Compound & Space group & Case & Method & CBM effective mass [mₑ] \\
\hline
RbTi$_{2}$Cl$_{7}$ & P2$_{1}$/m & - & r2SCAN+U+rVV10 & 15.00 \\
P$_{2}$Se$_{3}$ & P2$_{1}$/c & - & r2SCAN+D3(BJ) & 0.97 \\
Mg$_{2}$Zn$_{2}$S$_{3}$Se & R3m & - & PBEsol+D3 & 0.18 \\
KCa$_{4}$Sb$_{3}$ & P4/mmm & - & MS0 & 0.60 \\
ZnY$_{2}$SiN$_{4}$ & I-42m & - & r2SCAN & 0.28 \\
BaNdAgTe$_{2}$Se & Cmcm & - & r2SCAN+rVV10 & 0.53 \\
Pb$_{6}$O(BO$_{3}$)$_{3}$F & Pbcm & - & r2SCAN & 0.62 \\
MgZnC$_{2}$N$_{4}$ & R-3m & 1:1 superlattice & r2SCAN & 0.84 \\
RuHCl$_{5}$ & C2/c & - & r2SCAN+rVV10 & 8.10 \\
CaIn$_{2}$TiO$_{6}$ & R3 & - & r2SCAN & 0.49 \\
K$_{2}$Sn$_{2}$Si$_{2}$O$_{7}$ & P-3m1 & - & r2SCAN & 0.56 \\
CaAg$_{2}$S$_{2}$ & P-3m1 & - & HSE03 & 0.20 \\
Cs$_{4}$Mn$_{3}$InCl$_{12}$ & Im-3m & - & r2SCAN+U+rVV10 & 2.90 \\
C$_{30}$H$_{12}$O$_{4}$ & P-1 & 4 GPa & r2SCAN+D3(BJ) & 2.10 \\
Cd$_{5}$ZnSe$_{3}$Te$_{3}$ & P3m1 & - & r2SCAN & 0.10 \\
BaCaHf2O6 & Fm-3m & on the lattice of BaSrHf2O6 & PBEsol & 0.49 \\